DFT results

Compound; Space group; Theory; Result
MoSn2; P6222; PET-OMat-S (machine-learned potential); unit cell volume (Z = 3) 179.9 Å³
TiGaSn; P4/nmm; DFT (r2SCAN); unit cell volume (Z = 2) 115.2 Å³